DFT results

r2SCAN run on InBF4 (space group Pnma) finished: constant-volume specific heat capacity at 298 K = 0.546 J/(g K)